{"compound": "K3Na2GaBr6", "space_group": "C2/m, no. 12", "method": "r2SCAN+rVV10", "nearest neighbours (Na–Br) [Å]": 2.99, "nearest neighbours (Ga–Br) [Å]": 3.10, "nearest neighbours (K–Br) [Å]": 3.19}
{"compound": "CoRhIO6", "space_group": "P-31c, no. 163", "method": "DFT (r2SCAN)", "nearest neighbours (I–O) [Å]": 1.92, "nearest neighbours (Rh–O) [Å]": 2.01, "nearest neighbours (Co–O) [Å]": 2.12}
{"compound": "RbNiRuCl6", "space_group": "P312, no. 149", "method": "r2SCAN+U+rVV10", "nearest neighbours (Ru–Cl) [Å]": 2.37, "nearest neighbours (Ni–Cl) [Å]": 2.40, "nearest neighbours (Rb–Cl) [Å]": 3.23}
{"compound": "Rb3Dy2ErO6", "space_group": "C2/m, no. 12", "method": "DFT (r2SCAN)", "nearest neighbours (Er–O) [Å]": 2.29, "nearest neighbours (Dy–O) [Å]": 2.31, "nearest neighbours (Rb–O) [Å]": 2.90}
{"compound": "SrCaZnSb2", "space_group": "Cmc2_1, no. 36", "method": "r2SCAN+rVV10", "nearest neighbours (Zn–Sb) [Å]": 2.72, "nearest neighbours (Ca–Sb) [Å]": 3.12, "nearest neighbours (Sr–Sb) [Å]": 3.31}
{"compound": "PdIn3Sn", "space_group": "C2/m, no. 12", "method": "DFT (r2SCAN)", "nearest neighbours (Pd–Sn) [Å]": 2.71, "nearest neighbours (Pd–In) [Å]": 2.72}
{"compound": "PtBiSb", "space_group": "P213", "method": "DFT (r2SCAN)", "nearest neighbours (Pt–Sb) [Å]": 2.69, "nearest neighbours (Pt–Bi) [Å]": 2.81}
{"compound": "V7P4", "space_group": "C2/m, no. 12", "method": "DFT (r2SCAN)", "nearest neighbours (V–P) [Å]": 2.29}
{"compound": "BiRu2O7", "space_group": "I2_12_12_1, no. 24", "method": "DFT (r2SCAN)", "nearest neighbours (Ru–O) [Å]": 1.86, "nearest neighbours (Bi–O) [Å]": 2.09}
{"compound": "CaMn6As4", "space_group": "P-6m2, no. 187", "method": "DFT (r2SCAN)", "nearest neighbours (Mn–As) [Å]": 2.49, "nearest neighbours (Ca–As) [Å]": 3.02}
{"compound": "CsTl2InCl6", "space_group": "R-3, no. 148", "method": "r2SCAN+rVV10", "nearest neighbours (In–Cl) [Å]": 2.52, "nearest neighbours (Tl–Cl) [Å]": 3.17, "nearest neighbours (Cs–Cl) [Å]": 3.35}
{"compound": "CsV2Br8", "space_group": "P-1", "method": "r2SCAN+U+rVV10", "nearest neighbours (V–Br) [Å]": 2.32, "nearest neighbours (Cs–Br) [Å]": 3.78}
{"compound": "Au6ZnAl", "space_group": "I4/mmm, no. 139", "method": "DFT (r2SCAN)", "nearest neighbours (Au–Al) [Å]": 2.68, "nearest neighbours (Au–Zn) [Å]": 2.68, "nearest neighbours (Au–Au) [Å]": 2.93}
{"compound": "LiAgCuCl4", "space_group": "Imma, no. 74", "method": "DFT (r2SCAN)", "nearest neighbours (Cu–Cl) [Å]": 2.27, "nearest neighbours (Li–Cl) [Å]": 2.51, "nearest neighbours (Ag–Cl) [Å]": 2.54}
{"compound": "ScCoIn2", "space_group": "Cmcm, no. 63", "method": "DFT (r2SCAN)", "nearest neighbours (Co–In) [Å]": 2.66, "nearest neighbours (Sc–Co) [Å]": 2.69}
{"compound": "Sr16Cu8O23", "space_group": "P-1, no. 2", "method": "r2SCAN+U", "nearest neighbours (Cu–O) [Å]": 1.90, "nearest neighbours (Sr–O) [Å]": 2.46}